Calculated properties

Crystal; Symmetry; Method; Result
Cs₂NaCoF₆; R-3m; PBEsol; unit cell volume (hexagonal axes, Z = 6) 1008 Å³
LiNiGa₂; Fm-3m; PBE; unit cell volume (Z = 4) 209.0 Å³
Ru4SiGe; Pmn21; PET-OMat-S (machine-learned potential); "unit cell volume 163.6 Å³; number of formula units Z 2"
Sc3CrO6; R-3; revPBE+D3; "unit cell volume (hexagonal axes) 679.8 Å³; number of formula units Z 6"